Calculated properties

Sn6SbAs2Te3 (space group C2/m, no. 12) was studied in r2SCAN+rVV10, where its hyperbolic bandwidth equals 0.00 eV and its avg. Im ε_inter for λ from 800 to 2500 nm equals 29.
Within r2SCAN, La3Ag2Al9 (space group Immm, no. 71) is found to have a hyperbolic bandwidth of 0.00 eV and an avg. Im ε_inter for λ from 800 to 2500 nm of 39.
Within r2SCAN, Sr4Cu3Ag (space group Pmm2, no. 25) is found to have a hyperbolic bandwidth of 0.00 eV and an avg. Im ε_inter for λ from 800 to 2500 nm of 25.
LaNiCuGa (space group R3m, no. 160) was studied in r2SCAN, where its hyperbolic bandwidth equals 0.00 eV and its avg. Im ε_inter for λ from 800 to 2500 nm equals 34.
Within r2SCAN, Y5Rh2Ge (space group I4/mcm, no. 140) is found to have a hyperbolic bandwidth of 0.00 eV and an avg. Im ε_inter for λ from 800 to 2500 nm of 34.
Ca3Zn2 (space group Immm, no. 71) was studied in r2SCAN, where its hyperbolic bandwidth equals 0.00 eV and its avg. Im ε_inter for λ from 800 to 2500 nm equals 32.
Within r2SCAN, Pd5AgAu4 (space group P4/mmm, no. 123) is found to have a hyperbolic bandwidth of 0.00 eV and an avg. Im ε_inter for λ from 800 to 2500 nm of 23.
YGa3 (space group R-3m, no. 166) was studied in r2SCAN, where its hyperbolic bandwidth equals 0.00 eV and its avg. Im ε_inter for λ from 800 to 2500 nm equals 57.
Within r2SCAN, Hf6CoAs2 (space group P-62m, no. 189) is found to have a hyperbolic bandwidth of 0.00 eV and an avg. Im ε_inter for λ from 800 to 2500 nm of 30.
LaAu2Sn3 (space group C2/m, no. 12) was studied in r2SCAN, where its hyperbolic bandwidth equals 0.00 eV and its avg. Im ε_inter for λ from 800 to 2500 nm equals 48.
Within r2SCAN, La2IrPt3Sn4 (space group P-4m2, no. 115) is found to have a hyperbolic bandwidth of 0.00 eV and an avg. Im ε_inter for λ from 800 to 2500 nm of 30.
Within r2SCAN, SrLaNi4Si2 (space group P-6m2, no. 187) is found to have a hyperbolic bandwidth of 0.25 eV and an avg. Im ε_inter for λ from 800 to 2500 nm of 19.